Simulation summary

r2SCAN run on Np(P2S6)2 (I41/a) (remark: without LO-TO splitting) finished: ω_max(Γ) = 625 cm-1
r2SCAN+U run on ZnCr₂O₆ (C2/m, No. 12) (remark: without LO-TO splitting) finished: ω_max(Γ) = 983 cm-1
vdW-DF run on CoN (F4̄3m, No. 216), at 9 GPa (remark: without LO-TO splitting) finished: ω_max(Γ) = 609 cm-1
PET-OMAD-S (machine-learned potential) run on ordered WSi₀.₇₅Ge₁.₂₅ (Imm2, No. 44) (remark: without LO-TO splitting) finished: ω_max(Γ) = 354 cm-1
MACE-MPA-0 (machine-learned potential) run on Mn₄Ni₃Al (Immm, No. 71) (remark: doubtful: it relaxed to a cell whose proportions differ from the given one's by over 8%; without LO-TO splitting) finished: ω_max(Γ) = 256 cm-1
r2SCAN run on A15 Nb3Si (Pm-3n) (remark: without LO-TO splitting) finished: ω_max(Γ) = 266 cm-1
rVV10 run on ZrMo3S5Te3 (P3m1) (remark: without LO-TO splitting) finished: ω_max(Γ) = 406 cm-1
PET-OMAD-S (machine-learned potential) run on W₄GaC₂As (P6̄m2, No. 187) (remark: without LO-TO splitting) finished: ω_max(Γ) = 648 cm-1